Computed values

At the HSE06 level, In$_{2}$B$_{2}$N$_{3}$P [Imm2, #44] (at the lattice parameters of In$_{2}$B$_{2}$N$_{3}$As) shows a calculated energy band gap of 0.9 eV.